Calculated properties

Calculations on NbGa3 [I4/mmm] (+1.6% uniaxial strain along [001], other dimensions held) with PBEsol+DMFT yield an electronic specific heat coefficient C_el/T of 1.916 mJ/(mol K²). With a learned potential, harmonic, on a structure that the potential relaxed and DFT didn't, we obtain for Mo1 O6 Sc2 [P321] an upper edge divided by lower edge of the lowest-frequency gap in the phonon spectrum computed with a machine-learning force field (1 without a gap) of 1, a MLIP zero-point energy E_ZPE of 72.1 meV per atom and a harmonic lattice entropy at 298 K from ML force field phonons of 153.9 J/(mol K). Calculations on Ru2Co [C2/c] with PBEsol+DMFT yield an electronic specific heat coefficient C_el/T of 12.180 mJ/(mol K²). With r²SCAN, we obtain for Hf3TiIn2C2 [P3m1] an energy above the ground-state hull of 16 meV per atom, a cohesive energy of 6.27 eV atom⁻¹, a density of states at the Fermi energy of 0.25 per eV per atom, a bare linear specific-heat coefficient γ_b of 4.64 mJ/(mol K²), a ρ of 10.23 g/cm³ and a heat of formation with spin-orbit effects included of -0.800 eV atom⁻¹. Calculations on Ag1 Ge1 S4 Sn1 [Imma] with r²SCAN yield an energy above the ground-state hull of 101 meV per atom, a cohesive energy of 3.41 eV atom⁻¹, a density of states at the Fermi energy of 0.40 per eV per atom, a bare linear specific-heat coefficient γ_b of 6.65 mJ/(mol K²), a ρ of 4.68 g/cm³ and a heat of formation with spin-orbit effects included of -0.290 eV atom⁻¹. Calculations on CaMnO3 (calcium manganite) [R-3] with r2SCAN+U yield a S_vib at 50 K of 3.5 J/(mol K), a S_vib at 100 K of 16.0 J/(mol K), a S_vib at 200 K of 51.0 J/(mol K), a S_vib at 298 K of 84.0 J/(mol K), a S_vib at 600 K of 158.0 J/(mol K) and a S_vib at 1000 K of 218.5 J/(mol K). Calculations on Hf3 Mg1 N4 [Pm-3m] with first-order quasi-harmonic phonons in HSE06 (with r2SCAN's k-mesh correction) yield an α_L (directional avg., 300 K, HSE06) of 6.4 ppm/°C, an average linear CTE (300–1000 K, HSE06) of 7.6 ppm/°C, an average Grüneisen parameter at 300 K (HSE06) of 1.73, a HSE06 thermal pressure coefficient at 300 K of 4.92 MPa/K, a Reuss bulk modulus B_R at 300 K (HSE06) of 253.2 GPa and a specific heat at constant pressure at 300 K calculated with HSE06 of 156.8 J/(mol K). With PBEsol+DMFT, we obtain for Nb2PdSe4 [C2/m] an electronic specific heat coefficient C_el/T of 11.676 mJ/(mol K²). With r²SCAN, we obtain for Sr3Au2Ga3 [Cmcm] an energy above the ground-state hull of 64 meV per atom, a cohesive energy of 3.23 eV atom⁻¹, a density of states at the Fermi energy of 0.73 per eV per atom, a bare linear specific-heat coefficient γ_b of 13.84 mJ/(mol K²), a ρ of 6.67 g/cm³ and a heat of formation with spin-orbit effects included of -0.652 eV atom⁻¹. With PBEsol, we obtain for Mg1 Pt2 Sb2 Y1 [P-4m2] a direction-averaged CLTE at 300 K of 10.71 ppm/°C, a heat-capacity-weighted average of the mode Grüneisen parameters at 300 K of 1.858, a C_p at 300 K of 147.42 J/(mol K) and an entropy at 298.15 K of 229.20 J/(mol K). Calculations on Ga1 Ir2 Mg1 [Fm-3m] with r²SCAN yield an energy above the ground-state hull of 0.0 meV per atom, a cohesive energy of 5.21 eV atom⁻¹, a density of states at the Fermi energy of 0.23 per eV per atom, a bare linear specific-heat coefficient γ_b of 2.20 mJ/(mol K²), a ρ of 14.14 g/cm³ and a heat of formation with spin-orbit effects included of -0.480 eV atom⁻¹. With r²SCAN, we obtain for F4 O4 Pd2 Ra1 Sr3 [P4mm] an energy above the ground-state hull of 73 meV per atom, a cohesive energy of 4.93 eV atom⁻¹, a density of states at the Fermi energy of 0.23 per eV per atom, a bare linear specific-heat coefficient γ_b of 7.4 mJ/(mol K²), a ρ of 6.31 g/cm³ and a heat of formation with spin-orbit effects included of -2.792 eV atom⁻¹. With PBEsol+DMFT, we obtain for RuSeF [P3m1] an electronic specific heat coefficient C_el/T of 9.078 mJ/(mol K²). With r²SCAN, we obtain for Dy4Ni13C4 [Cmmm] an energy above the ground-state hull of 1 meV per atom, a density of states at the Fermi energy of 0.47 per eV per atom, a bare linear specific-heat coefficient γ_b of 23.3 mJ/(mol K²) and a ρ of 9.17 g/cm³. With r²SCAN, we obtain for Ca2LaZn9 [R-3m] an energy above the ground-state hull of 18 meV per atom, a cohesive energy of 2.09 eV atom⁻¹, a density of states at the Fermi energy of 0.42 per eV per atom, a bare linear specific-heat coefficient γ_b of 11.9 mJ/(mol K²) and a ρ of 5.99 g/cm³. Calculations on In1 Pt1 Ti6 [Pm-3] (at 6 GPa) with PBEsol+DMFT yield an electronic specific heat coefficient C_el/T of 28.816 mJ/(mol K²). Calculations on Zr2Ni2SnSb [I-42d] with r²SCAN yield an energy above the ground-state hull of 0.0 meV per atom, a cohesive energy of 5.16 eV atom⁻¹, a density of states at the Fermi energy of 0.40 per eV per atom, a bare linear specific-heat coefficient γ_b of 5.70 mJ/(mol K²), a ρ of 7.86 g/cm³ and a heat of formation with spin-orbit effects included of -0.742 eV atom⁻¹. With r²SCAN, we obtain for Ga3 La1 Y1 [Cmcm] an energy above the ground-state hull of 5 meV per atom, a cohesive energy of 4.11 eV atom⁻¹, a density of states at the Fermi energy of 0.39 per eV per atom, a bare linear specific-heat coefficient γ_b of 4.60 mJ/(mol K²) and a ρ of 6.06 g/cm³. With r²SCAN, we obtain for Au4 Ge4 Sr3 [Immm] an energy above the ground-state hull of 41 meV per atom, a cohesive energy of 3.75 eV atom⁻¹, a density of states at the Fermi energy of 0.48 per eV per atom, a bare linear specific-heat coefficient γ_b of 12.5 mJ/(mol K²), a ρ of 8.50 g/cm³ and a heat of formation with spin-orbit effects included of -0.626 eV atom⁻¹. With r2SCAN+U+rVV10, we obtain for Cu1 I8 Mn3 [C2/m] an energy above the ground-state hull of 31 meV per atom, a density of states at the Fermi energy of 0.23 per eV per atom, a bare linear specific-heat coefficient γ_b of 6.6 mJ/(mol K²), a ρ of 5.23 g/cm³ and a heat of formation with spin-orbit effects included of -0.634 eV atom⁻¹. With r²SCAN, we obtain for Ir4 La2 Si3 Ti1 [P-4m2] an energy above the ground-state hull of 0.0 meV per atom, a cohesive energy of 6.59 eV atom⁻¹, a density of states at the Fermi energy of 0.47 per eV per atom, a bare linear specific-heat coefficient γ_b of 11.0 mJ/(mol K²), a ρ of 10.88 g/cm³ and a heat of formation with spin-orbit effects included of -1.083 eV atom⁻¹. With r²SCAN, we obtain for Ta2V4Ge3N3 [C2/c] an energy above the ground-state hull of 118 meV per atom, a cohesive energy of 5.79 eV atom⁻¹, a density of states at the Fermi energy of 0.51 per eV per atom, a bare linear specific-heat coefficient γ_b of 14.5 mJ/(mol K²), a ρ of 9.18 g/cm³ and a heat of formation with spin-orbit effects included of -0.741 eV atom⁻¹. Calculations on KTl(CN)4 [I41/a] with r²SCAN yield a C_V,m at 50 K of 73 J/(mol K), a C_V,m at 100 K of 128 J/(mol K), a C_V,m at 200 K of 181 J/(mol K), a C_V,m at 298 K of 199 J/(mol K), a C_V,m at 600 K of 216 J/(mol K) and a C_V,m at 1000 K of 229 J/(mol K). Calculations on RuNi3Cu4 [Cmm2] (+2.25% shear strain between [010] and [100]) with PBEsol+DMFT yield an electronic specific heat coefficient C_el/T of 43.592 mJ/(mol K²). With PBEsol+DMFT, we obtain for CrRu2 [Pnma] an electronic specific heat coefficient C_el/T of 4.584 mJ/(mol K²). With r²SCAN, we obtain for In7 Pd3 [Im-3m] a mass-specific heat capacity at 300 K of 0.224 J/g·K and a C_el of 2 J/(mol K). Calculations on Rh2 Ru1 Ta3 [P4/mmm] with r²SCAN yield an energy above the ground-state hull of 75 meV per atom, a cohesive energy of 7.26 eV atom⁻¹, a density of states at the Fermi energy of 0.91 per eV per atom, a bare linear specific-heat coefficient γ_b of 12.84 mJ/(mol K²), a ρ of 14.97 g/cm³ and a heat of formation with spin-orbit effects included of -0.424 eV atom⁻¹. Calculations on Bi1 Pd6 Sr12 [Im-3] with r²SCAN yield an energy above the ground-state hull of 62 meV per atom, a cohesive energy of 3.07 eV atom⁻¹, a density of states at the Fermi energy of 0.60 per eV per atom, a bare linear specific-heat coefficient γ_b of 27.0 mJ/(mol K²), a ρ of 4.79 g/cm³ and a heat of formation with spin-orbit effects included of -0.514 eV atom⁻¹. With r²SCAN, we obtain for In3 Sc1 Ti3 [P63/m] an energy above the ground-state hull of 69 meV per atom, a cohesive energy of 3.87 eV atom⁻¹, a density of states at the Fermi energy of 0.51 per eV per atom, a bare linear specific-heat coefficient γ_b of 8.47 mJ/(mol K²) and a ρ of 6.29 g/cm³. With PBEsol+DMFT, we obtain for NiAuIn [F-43m] an electronic specific heat coefficient C_el/T of 4.761 mJ/(mol K²). With r²SCAN, we obtain for C1 Sc1 Se1 Y1 [P63mc] an energy above the ground-state hull of 36 meV per atom, a cohesive energy of 5.93 eV atom⁻¹, a density of states at the Fermi energy of 0.014 per eV per atom, a bare linear specific-heat coefficient γ_b of 0.12 mJ/(mol K²) and a ρ of 5.09 g/cm³. With PBEsol+DMFT, we obtain for ordered NbSe0.5S0.5 [Cm] an electronic specific heat coefficient C_el/T of 3.718 mJ/(mol K²).